{"formula": "BaSn2O3", "sg": "Pnna", "xc": "r²SCAN", "E above hull [meV/atom]": 101, "atomisation energy per atom [eV/atom]": 4.80, "mass per unit volume [g/cm^3]": 5.59, "ΔHf (incl. SOC) [eV/atom]": -1.946}
{"formula": "FeCo2Ge4", "sg": "C2/m", "case": "+0.8% biaxial strain in the (001) plane", "xc": "GGA-PBEsol", "cell parameter a [Å]": 12.21, "lattice parameter b [Å]": 3.025, "cell parameter along the c axis [Å]": 5.979, "mass per unit volume [g/cm^3]": 7.684, "average nearest-neighbour interatomic distance [Å]": 2.290, "min. Ge–1NN distance [Å]": 2.252}
{"formula": "ScMn2Pd8", "sg": "C2/m", "xc": "r²SCAN", "total magnetic moment per atom [μB per atom]": 0.00}
{"formula": "LaY3In2", "sg": "Pmc2_1", "xc": "r²SCAN", "ρ × λ (worst axis) [×10⁻¹⁶ Ω m²]": 43.0, "charge-current spin polarization Pj [%]": 25}
{"formula": "delta′-NbN", "sg": "P63/mmc", "case": "+1.6% uniaxial strain along [0001], other dimensions held", "xc": "GGA-PBEsol", "calculated bandgap [eV]": 0.00, "measured": "unstrained NbN (δ, cubic, Fm-3m): band gap 0 eV (a metal, no gap)"}
{"formula": "Sr5Ga2Bi", "sg": "I4/mcm", "xc": "GGA-PBEsol", "bulk modulus B [GPa]": 27}
{"formula": "Sr2Zn2As3", "sg": "C2/m", "case": "Se on the As site (Se_As), 4i Wyckoff site with reduced coordinates (0.35, 0, 0.71)", "xc": "DD-RSH-CAM", "charge-state transition level (1+/0) referenced to the VBM [eV]": 0.67, "charge-state transition level (1+/0) under the CBM [eV]": 0.01}
{"formula": "CoZn4", "sg": "I4/m", "xc": "r²SCAN with spin–orbit coupling", "magnetic polarization J (spin only) [T]": 0.18}
{"formula": "α-Si3N4", "case": "As on the N site (As_N), 6c site (0.0, 0.69, 0.04)", "xc": "r²SCAN with HSE06 band edges", "remark": "further charges may be stable", "charge-state transition level (4+/2+) referenced to the VBM [eV]": 0.06, "charge-state transition level (4+/2+) under the CBM [eV]": 6.08, "charge-state transition level (2+/1+) referenced to the VBM [eV]": 0.89, "charge-state transition level (2+/1+) under the CBM [eV]": 5.25, "charge-state transition level (1+/0) referenced to the VBM [eV]": 1.35, "charge-state transition level (1+/0) under the CBM [eV]": 4.79}
{"formula": "C18H18Br2N2", "sg": "P2_1/c", "case": "P on the N site (P_N)", "xc": "r²SCAN+rVV10 with HSE06 band edges", "remark": "Its formation energy is below zero at every Fermi level, so either the crystal takes up this defect in bulk, or a competing phase that would limit it isn't listed", "0–0 transition energy for electron capture starting from charge state +2 [eV]": 3.57, "relaxation energy for electron capture in charge state +2 [eV]": 0.63, "average phonon energy for electron capture in charge state +2 [meV]": 57, "vertical emission energy for radiative electron capture by the +2 state [eV]": 2.94, "free-to-bound emission linewidth at 300 K (electron capture in charge state +2) [eV]": 0.50}
{"formula": "Li2MgBr4", "sg": "Cmmm", "case": "Mg self-interstitial (Mg_i), optimal growth conditions for forming the defect", "xc": "r²SCAN with HSE06 band edges", "remark": "further charges may be stable", "E_form at the VBM (q = +2) [eV]": -6.40}
{"formula": "BaMnGaF7", "sg": "C2/c", "xc": "r²SCAN+U", "vibrational free energy at 50 K [meV/atom]": 47, "vibrational free energy at 100 K [meV/atom]": 44, "vibrational free energy at 200 K [meV/atom]": 30, "vibrational free energy at 298 K [meV/atom]": 7, "vibrational free energy at 600 K [meV/atom]": -103, "vibrational free energy at 1000 K [meV/atom]": -307}